Within M06-SX, orthorhombic Br1 Cl3 Cs2 I2 Sn1 (space group Fmm2) (remark: doubtful: it includes the strain energy of another functional's geometry) is found to have a ΔE_mix vs. I4/mmm Cs₂SnBr₄I₂ and I4/mmm Cs₂SnCl₄I₂ of 3.230 meV per atom.